| Formula | Symmetry | System | Functional | Result |
|---|---|---|---|---|
| YZn10Ga2 | Fmmm, #69 | - | r²SCAN | bulk modulus B 87 GPa |
| Nb6V2W | P-1, #2 | - | r²SCAN | Fermi-level DOS projected onto Nb 4d orbitals (per eV per Nb atom) 0.78; Fermi-level DOS projected onto V 3d orbitals (per eV per V atom) 0.92; Fermi-level DOS projected onto W 5d orbitals (per eV per W atom) 0.53 |
| CaPtSi | P213, #198 | (110) face, CaPtSi termination above PtSi | r²SCAN | vacuum work function 3.66 eV |
| Ca2YIn2 | Pnma, #62 | - | r²SCAN | yttrium electric field gradient (V_zz) 1.51 ×10²¹ V/m²; quadrupole asymmetry parameter for yttrium 0.60 |
| MgNiF4 | I41md | at 300 K | r2SCAN+U | κ_L,a 12 W/(m K); lattice contribution to the b-axis thermal conductivity 12 W/(m K); lattice thermal conductivity along [001] 17 W/(m K) |
| Cs4SnBr6 | R-3c, #167 | - | r2SCAN+rVV10 | modulus of rigidity 8.0 GPa; modulus of elasticity in tension 20.3 GPa; Poisson's coefficient ν 0.27; density 4.11 g cm⁻³; K 14.4 GPa; universal anisotropy index (5G_V/G_R + K_V/K_R − 6) 0.21 |
| Cu2O3 | Cmmm | - | r²SCAN | vibrational free energy at 50 K 67 meV/atom; vibrational free energy at 100 K 66 meV/atom; vibrational free energy at 200 K 58 meV/atom; vibrational free energy at 298 K 43 meV/atom; vibrational free energy at 600 K -40 meV/atom; vibrational free energy at 1000 K -206 meV/atom |
| half-Heusler VCoSn | - | - | r²SCAN | square root of the per-axis mean-square displacement (MSD) of V at 0 K 0.041 Å; square root of the per-axis mean-square displacement (MSD) of Co at 0 K 0.038 Å; square root of the per-axis mean-square displacement (MSD) of Sn at 0 K 0.033 Å |
| Ba2ScO3F | I4mm, #107 | N_O, under growth conditions most conducive to the defect, on the 2a site at (0, 0, 0.48) | r2SCAN with HSE06 band edges | formation energy ΔE_f with the Fermi level at the center of the bandgap 1.63 eV |
| TiFe3Rh4 | P4/mmm, #123 | - | r2SCAN + SOC | magnetocrystalline anisotropy constant -0.37 MJ/m³; anisotropy energy E_ani -0.084 meV per magnetic atom; total spin magnetisation (μ₀M_spin) 1.40 T |
| PtAgZn4 | C2/m | - | r²SCAN | optical absorption per unit volume of a small spherical particle in water between 400 and 700 nm 18 μm²/μm³; optical absorption per unit volume of a small spherical particle in water between 700 and 1350 nm 3.3 μm²/μm³ |
| RbCdIn6 | P4/mmm, #123 | - | r²SCAN | bare conduction-electron plasma energy E_p 3.90 eV; lowest principal unscreened plasma frequency 2.42 eV; energy of the lowest plasmon mode 10.11 eV; localized surface plasmon resonance quality factor −ε_1/ε_2 at 633 nm 0.38; percentage of solar radiation absorbed by an opaque slab 31 %; visible light transmission (VLT) through a 10 nm film 23 % |